First-principles data

Within r2SCAN, WCo7 (space group No. 225) is found to have a principal EFG component V_zz at the W site of 0.00 ×10²¹ V/m².
Within r2SCAN, TaCuZn (space group No. 107) is found to have a principal EFG component V_zz at the Ta site of 15.5 ×10²¹ V/m², a η_Q(Ta) of 0.00, a Ta quadrupolar coupling constant C_Q (absolute value) of 1191 MHz, a highest-frequency Ta NQR line of 255 MHz, a principal EFG component V_zz at the Cu site of -1.37 ×10²¹ V/m² and a η_Q(Cu) of 0.00.
Na2AgUCl8 (space group No. 10) was studied in r2SCAN+U, where its principal EFG component V_zz at the Na site equals 0.75 ×10²¹ V/m², its η_Q(Na) equals 0.03, its Na quadrupolar coupling constant C_Q (absolute value) equals 1.88 MHz, its highest-frequency Na NQR line equals 0.939 MHz, its principal EFG component V_zz at the Ag site equals -15.4 ×10²¹ V/m² and its η_Q(Ag) equals 0.24.
CuWO4 (copper(II) tungstate) (space group No. 14) was studied in r2SCAN+U, where its principal EFG component V_zz at the Cu site equals -16.7 ×10²¹ V/m², its η_Q(Cu) equals 0.49, its Cu quadrupolar coupling constant C_Q (absolute value) equals 88.7 MHz, its highest-frequency Cu NQR line equals 46.1 MHz, its principal EFG component V_zz at the W site equals -57.6 ×10²¹ V/m² and its η_Q(W) equals 0.29.
Within r2SCAN+U, RbUO3 (space group Pm-3m) is found to have a principal EFG component V_zz at the Rb site of 0.00 ×10²¹ V/m², a principal EFG component V_zz at the U site of 0.00 ×10²¹ V/m², a principal EFG component V_zz at the O site of 1.85 ×10²¹ V/m², a η_Q(O) of 0.00, an O quadrupolar coupling constant C_Q (absolute value) of 1.15 MHz and a highest-frequency O NQR line of 0.344 MHz.
RbK2Zn2F7 (space group No. 139) was studied in r2SCAN, where its principal EFG component V_zz at the Rb site equals 0.65 ×10²¹ V/m², its η_Q(Rb) equals 0.00, its Rb quadrupolar coupling constant C_Q (absolute value) equals 2.10 MHz, its highest-frequency Rb NQR line equals 1.05 MHz, its principal EFG component V_zz at the K site equals -1.03 ×10²¹ V/m² and its η_Q(K) equals 0.00.
Ni5Pt2Cu2 (space group No. 12) was studied in r2SCAN, where its principal EFG component V_zz at the Cu site equals -0.94 ×10²¹ V/m², its η_Q(Cu) equals 0.67, its Cu quadrupolar coupling constant C_Q (absolute value) equals 4.99 MHz and its highest-frequency Cu NQR line equals 2.67 MHz.
Within r2SCAN, YSc2Rh (space group Immm) is found to have a principal EFG component V_zz at the Rh site of -9.14 ×10²¹ V/m² and a η_Q(Rh) of 0.38.
Within r2SCAN+rVV10, Rh2SbTe2 (space group No. 194) is found to have a principal EFG component V_zz at the Rh site of -1.95 ×10²¹ V/m², a η_Q(Rh) of 0.00, a principal EFG component V_zz at the Sb site of 16.6 ×10²¹ V/m², a η_Q(Sb) of 0.00, a Sb quadrupolar coupling constant C_Q (absolute value) of 218 MHz and a highest-frequency Sb NQR line of 65.3 MHz.
Within r2SCAN, NaCa4(BO3)3 (space group Ama2) is found to have a principal EFG component V_zz at the Na site of 0.43 ×10²¹ V/m², a η_Q(Na) of 0.70, a Na quadrupolar coupling constant C_Q (absolute value) of 1.09 MHz and a highest-frequency Na NQR line of 0.587 MHz.
Within r2SCAN+rVV10, (NO)(BrOF4) (space group No. 62) is found to have a principal EFG component V_zz at the N site of -13.7 ×10²¹ V/m², a η_Q(N) of 0.01, a N quadrupolar coupling constant C_Q (absolute value) of 6.75 MHz, a highest-frequency N NQR line of 5.08 MHz, a principal EFG component V_zz at the Br site of -48.2 ×10²¹ V/m² and a η_Q(Br) of 0.02.
LiNbO3-type PbZnO3 was studied in r2SCAN, where its principal EFG component V_zz at the Pb site equals 10.3 ×10²¹ V/m², its η_Q(Pb) equals 0.00, its principal EFG component V_zz at the Zn site equals 3.13 ×10²¹ V/m², its η_Q(Zn) equals 0.00, its Zn quadrupolar coupling constant C_Q (absolute value) equals 9.22 MHz and its highest-frequency Zn NQR line equals 2.77 MHz.
Within r2SCAN, MgTi2CoIr2Al2 (space group P-4m2) is found to have a principal EFG component V_zz at the Al site of 0.05 ×10²¹ V/m², an Al quadrupolar coupling constant C_Q (absolute value) of 0.192 MHz and a highest-frequency Al NQR line of 0.054 MHz.
Within r2SCAN+rVV10, Sr2ZnSbAs (space group No. 36) is found to have a principal EFG component V_zz at the Zn site of -2.51 ×10²¹ V/m², a η_Q(Zn) of 0.41, a Zn quadrupolar coupling constant C_Q (absolute value) of 7.42 MHz, a highest-frequency Zn NQR line of 2.16 MHz, a principal EFG component V_zz at the Sb site of -22.8 ×10²¹ V/m² and a η_Q(Sb) of 0.68.
Within r2SCAN, SrMgRhZn (space group R3m) is found to have a principal EFG component V_zz at the Sr site of -6.22 ×10²¹ V/m², a η_Q(Sr) of 0.00, a Sr quadrupolar coupling constant C_Q (absolute value) of 45.9 MHz, a highest-frequency Sr NQR line of 7.65 MHz, a principal EFG component V_zz at the Mg site of 1.95 ×10²¹ V/m² and a η_Q(Mg) of 0.00.
Within r2SCAN, Sc2CO (space group No. 59) is found to have a principal EFG component V_zz at the C site of 0.39 ×10²¹ V/m², a η_Q(C) of 0.41, a principal EFG component V_zz at the O site of -0.57 ×10²¹ V/m², a η_Q(O) of 0.59, an O quadrupolar coupling constant C_Q (absolute value) of 0.354 MHz and a highest-frequency O NQR line of 0.100 MHz.
Within r2SCAN, Zr6ON2 (space group No. 58) is found to have a principal EFG component V_zz at the O site of -0.62 ×10²¹ V/m², a η_Q(O) of 0.40, an O quadrupolar coupling constant C_Q (absolute value) of 0.386 MHz, a highest-frequency O NQR line of 0.112 MHz, a principal EFG component V_zz at the N site of 0.65 ×10²¹ V/m² and a η_Q(N) of 0.30.
AgNb13O33 (space group C2) was studied in r2SCAN, where its principal EFG component V_zz at the Ag site equals 13.1 ×10²¹ V/m² and its η_Q(Ag) equals 0.23.
Within r2SCAN, Ba3Rh2Au2 (space group No. 12) is found to have a principal EFG component V_zz at the Rh site of 6.23 ×10²¹ V/m² and a η_Q(Rh) of 0.57.
Ce3ONSe2 (space group No. 12) was studied in r2SCAN, where its principal EFG component V_zz at the O site equals -1.32 ×10²¹ V/m², its η_Q(O) equals 0.53, its O quadrupolar coupling constant C_Q (absolute value) equals 0.815 MHz, its highest-frequency O NQR line equals 0.233 MHz, its principal EFG component V_zz at the N site equals -0.96 ×10²¹ V/m² and its η_Q(N) equals 0.15.
Within r2SCAN+rVV10, La5Ga2Te2 (space group No. 64) is found to have a principal EFG component V_zz at the Ga site of 4.27 ×10²¹ V/m², a η_Q(Ga) of 0.10, a Ga quadrupolar coupling constant C_Q (absolute value) of 17.7 MHz, a highest-frequency Ga NQR line of 8.85 MHz, a principal EFG component V_zz at the Te site of -0.54 ×10²¹ V/m² and a η_Q(Te) of 0.30.
CuPO4 (space group No. 82) was studied in r2SCAN, where its principal EFG component V_zz at the O site equals 11.6 ×10²¹ V/m², its η_Q(O) equals 0.82, its O quadrupolar coupling constant C_Q (absolute value) equals 7.18 MHz and its highest-frequency O NQR line equals 1.96 MHz.
Within r2SCAN+rVV10, C6H4BrClO (space group No. 14) is found to have a principal EFG component V_zz at the O site of 14.5 ×10²¹ V/m², a η_Q(O) of 0.78, an O quadrupolar coupling constant C_Q (absolute value) of 8.95 MHz, a highest-frequency O NQR line of 2.46 MHz, a principal EFG component V_zz at the Br site of 77.6 ×10²¹ V/m² and a η_Q(Br) of 0.10.
Within r2SCAN, Co2CuGe2 (space group Pmma) is found to have a principal EFG component V_zz at the Cu site of 4.85 ×10²¹ V/m², a η_Q(Cu) of 0.12, a Cu quadrupolar coupling constant C_Q (absolute value) of 25.8 MHz and a highest-frequency Cu NQR line of 12.9 MHz.
Within r2SCAN, zavaritskite (bismuth oxide fluoride) is found to have a principal EFG component V_zz at the Bi site of -3.75 ×10²¹ V/m², a η_Q(Bi) of 0.00, a Bi quadrupolar coupling constant C_Q (absolute value) of 38.3 MHz, a highest-frequency Bi NQR line of 6.38 MHz, a principal EFG component V_zz at the O site of -0.87 ×10²¹ V/m² and a η_Q(O) of 0.00.
Within r2SCAN, NaSi3As3 (space group Pbam) is found to have a principal EFG component V_zz at the Na site of 0.40 ×10²¹ V/m², a η_Q(Na) of 0.59, a Na quadrupolar coupling constant C_Q (absolute value) of 1.00 MHz and a highest-frequency Na NQR line of 0.529 MHz.
La3In4Si (space group I4/mcm) was studied in r2SCAN, where its principal EFG component V_zz at the In site equals 6.15 ×10²¹ V/m², its η_Q(In) equals 0.60, its In quadrupolar coupling constant C_Q (absolute value) equals 115 MHz, its highest-frequency In NQR line equals 18.6 MHz, its principal EFG component V_zz at the Si site equals 0.29 ×10²¹ V/m² and its η_Q(Si) equals 0.00.
Within r2SCAN+rVV10, Y6Te5S (space group No. 12) is found to have a principal EFG component V_zz at the S site of 0.43 ×10²¹ V/m², a η_Q(S) of 0.13, a S quadrupolar coupling constant C_Q (absolute value) of 0.715 MHz and a highest-frequency S NQR line of 0.358 MHz.
Within r2SCAN+rVV10, Ba2PdCu (space group No. 160) is found to have a principal EFG component V_zz at the Pd site of 9.42 ×10²¹ V/m², a η_Q(Pd) of 0.00, a Pd quadrupolar coupling constant C_Q (absolute value) of 150 MHz, a highest-frequency Pd NQR line of 45.1 MHz, a principal EFG component V_zz at the Cu site of 6.70 ×10²¹ V/m² and a η_Q(Cu) of 0.00.
TlHg3Se2 (space group No. 12) was studied in r2SCAN+rVV10, where its principal EFG component V_zz at the Tl site equals -3.15 ×10²¹ V/m² and its η_Q(Tl) equals 0.31.
Within r2SCAN+rVV10, LaGeSe3 (space group P21/c) is found to have a principal EFG component V_zz at the La site of -6.42 ×10²¹ V/m², a η_Q(La) of 0.56, a La quadrupolar coupling constant C_Q (absolute value) of 32.0 MHz, a highest-frequency La NQR line of 6.63 MHz, a principal EFG component V_zz at the Ge site of -5.96 ×10²¹ V/m² and a η_Q(Ge) of 0.51.
PbMgPuO6 (space group P-31c) was studied in r2SCAN, where its principal EFG component V_zz at the Pb site equals -1.18 ×10²¹ V/m², its η_Q(Pb) equals 0.00, its principal EFG component V_zz at the Mg site equals 0.36 ×10²¹ V/m², its η_Q(Mg) equals 0.00, its Mg quadrupolar coupling constant C_Q (absolute value) equals 1.73 MHz and its highest-frequency Mg NQR line equals 0.520 MHz.